{"formula": "B2 Ti1 V1", "sg": "Amm2", "xc": "DFT (r2SCAN)", "unit cell volume (Z = 2) [Å³]": 77.84}
{"formula": "Cl1 K2 Li1 O1", "sg": "P4/mmm", "xc": "DFT (PBEsol)", "unit cell volume [Å³]": 104.4, "number of formula units Z": 1, "volume per atom [Å³]": 20.87}
{"formula": "Ag1 Br6 Ge1 Tl1", "sg": "P312", "xc": "SevenNet-l3i5 (machine-learned potential)", "unit cell volume [Å³]": 309.5, "number of atoms in the cell": 9, "volume per atom [Å³]": 34.39}
{"formula": "Ir5 Ta1 Ti6", "sg": "Immm", "xc": "DFT (r2SCAN)", "unit cell volume (24 atoms) [Å³]": 362.2}